Within r2SCAN, hexagonal MgZnGa (space group P6$_3$/mmc) is found to have a cell volume (6 atoms) of 104.4 Å³.

Within PET-MAD-S 1.6 (machine-learned potential), orthorhombic KRbZnSnTe$_4$ (space group I222) is found to have a cell volume of 555.7 Å³ and a number of atoms in the cell of 16.

In2AlP3 (space group P3m1) was studied in GFN1-xTB (tight binding), where its cell volume equals 296.0 Å³, its number of atoms in the cell equals 12 and its volume per atom equals 24.67 Å³.

Within HISS+SOC, monoclinic CaLaZnTaO$_6$ (space group Cm) is found to have a cell volume (20 atoms) of 247.1 Å³.

tetragonal ScNiRhSi$_2$ (space group I$\bar{4}$m2) was studied in SevenNet-l3i5 (machine-learned potential), where its cell volume (10 atoms) equals 148.3 Å³.

Ta3Mn8Zn (space group P3m1) was studied in MACE-MPA-0 (machine-learned potential), where its cell volume equals 154.2 Å³ and its number of atoms in the cell equals 12.

monoclinic K$_3$Mg$_2$SbO$_6$ (space group C2/m) was studied in r2SCAN+rVV10, where its cell volume (24 atoms) equals 308.2 Å³.

Within PBE, AgCuZn3 (space group P3m1) is found to have a cell volume (Z = 1) of 81.02 Å³ and a volume per atom of 16.20 Å³.